* Ba2 Br1 In1 O3 (space group P4/nmm, #129): DFT-r2SCAN distance to the next valence band 0.00 eV
* Cr6PdPtN2 (space group Fm-3m): SevenNet-l3i5 (machine-learned potential) (remark: without LO-TO splitting) top optical phonon 543 cm-1
* F1 O1 Ru1 (space group P42/m, #84): DFT-r2SCAN electrons per atom (filled shells, Ru 4d) 6.3, band centre from the valence band top (filled shells, Ru 4d) -2.64 eV, electrons per atom (filled shells, O 2p) 4.7, band centre from the valence band top (filled shells, O 2p) -6.00 eV, electrons per atom (filled shells, F 2p) 5.6, band centre from the valence band top (filled shells, F 2p) -7.04 eV
* Cu13 Ni2 (010) surface (space group P-1, #2), 10.7-Å-thick slab: DFT-PBEsol density of states within about 0.2 eV of the Fermi level 0.416 states/eV per atom
* H2 Mn2 O6 S1 (space group C2/c, #15): r2SCAN+U shifted to the HSE06 gap refractive index at 589 nm (at 25° from a) 1.68, refractive index at 589 nm (along b) 1.69, refractive index at 589 nm (at 50° from c) 1.70
* Al6 Co3 Ni1 Ti2 (space group I4mm, #107): PET-OMAD-S (machine-learned potential) lowest optical phonon at the zone centre (negative if imaginary) 149.2 cm⁻¹
* C11H8N2S (space group P21): r2SCAN+rVV10 hole mass (at 5° from [101]) 4.0 m_e, hole mass (along b) 6.5 m_e, hole mass (at 21° from [10−1]) 14 m_e
* C26H18Se2 (space group P-1, #2), at 2 gigapascals: TASK (remark: doubtful) mean electron mass 7.73 m_e
* Ge1 Ni2 Si1 (010) surface (space group Pmc21, #26), 5.6-Å-thick slab: DFT-PBEsol surface energy 2.2 J/m2
* Na3Sr(O2)4 (space group Fmmm): DFT-r2SCAN mean Bader basin volume (Na) 8.2 Å³, mean Bader basin volume (Sr) 16.6 Å³, mean Bader basin volume (O) 14.9 Å³
* Au1 Sc1 Te2 (space group P-421m, #113): DFT-HSE06 calculated band gap 0.7 eV
* B3 Cr1 Ni1 (010) surface (space group Cmcm, #63), top layer Ni, then B: DFT-r2SCAN work function 5.0 eV
* Rb2PtBr4 (space group I4/mmm): r2SCAN+rVV10 volume 36 Å³/atom
* Ni1 Pd1 Y2 (space group Pmc21, #26): DFT-r2SCAN electrons per atom (filled shells, Y 4d) 2.0, band centre from the Fermi level (filled shells, Y 4d) -2.07 eV, electrons per atom (filled shells, Ni 3d) 8.9, band centre from the Fermi level (filled shells, Ni 3d) -1.61 eV, electrons per atom (filled shells, Pd 4d) 9.3, band centre from the Fermi level (filled shells, Pd 4d) -3.65 eV
* K1 Sn2 (space group P63/mmc, #194): DFT-r2SCAN states at Fermi level with spin-orbit coupling 0.39 per eV per atom
* Al1 Cu2 Zn1 (space group P4/mmm, #123): DFT-r2SCAN interband ε2 (3 eV) 17, interband ε2 (5 eV) 5.2
* Ba3 Sn5 (space group Cmcm, #63): DFT-r2SCAN mean Bader basin volume (Ba) 30.4 Å³, mean Bader basin volume (Sn) 38.7 Å³
* As2 Ga5 In1 P4 (space group P3m1, #156): DFT-HSE06 mean electron mass 0.10 m_e
* F5 Fe1 Rb2 (space group P4/mmm, #123): LDA+U largest spin moment on one atom 4.268 μB; vs lab value: F5 Fe1 Rb2 (Pnma): ordered moment = 3.4 μB (for Fe, extrapolated to low temperature, non-collinear, neutron diffraction)
* S1 Se3 Zn4 (space group P-43m, #215), Li-for-Zn substitution: r2SCAN with HSE06 band edges (remark: further charges may be stable) unpaired electrons (charge 0) 1, unpaired electrons (charge -1) 0.00
* Nb9 O25 P1 (space group I-4, #82): DFT-r2SCAN hole mass (in the ab plane) 4.9 m_e, hole mass (along c) 2.2 m_e
* Bi3 Ge1 S6 (space group Cmc21, #36): r2SCAN+rVV10 (remark: has imaginary modes) most imaginary phonon frequency -23 cm-1, highest phonon frequency 368 cm-1
* Al1 Mo1 Ta1 Ti3 (space group I4/mmm, #139): HISS volume 16 Å³/atom
* zircon (ZrSiO4): DFT-r2SCAN specific heat at 300 K 0.546 J/(g K)
* MnFe14Ge (space group Cmmm): r2SCAN + SOC spin magnetisation 2.41 T
* Br1 I2 Li1 Na2 (space group Cmc21, #36): r2SCAN+rVV10 nearest neighbours (Li–Br) 2.54 Å, nearest neighbours (Na–Br) 2.87 Å, nearest neighbours (Li–I) 2.91 Å
* a-Si23.7Ba14.5O61.8: r2SCAN+rVV10 (remark: a learned potential made the glass; this method failed its lab check; its conductivities tend to be low) Allen-Feldman thermal conductivity at 300 K 0.522 W/(m K), thermal diffusivity at 300 K 0.293 mm²/s
* orthorhombic YSi(010) on a cubic BeS(110) substrate: r2SCAN+rVV10 shortest distance across 2.66 Å, interface dipole -1.39 eV
* ZrNi2 (space group Cmcm): DFT-r2SCAN permittivity at 633 nm (ε1) -4.0, permittivity at 633 nm (ε2) 24
* Au1 La1 S3 Sr1 (space group P21/m, #11): r2SCAN + SOC valence spin splitting 0.00 meV, valence spin splitting coefficient α 0.00 eV Å, conduction spin splitting 0.00 meV, conduction spin splitting coefficient α 0.00 eV Å
* Al3 Nb2 Pt1 (space group P63/mmc, #194), with the lattice vectors of Nb2NiAl3: DFT-HSE06 calculated band gap 0.0 eV
* Ba1 Hf4 S8 (space group R-3m, #166): r2SCAN+rVV10 nearest neighbours (Hf–S) 2.54 Å, nearest neighbours (Ba–S) 3.09 Å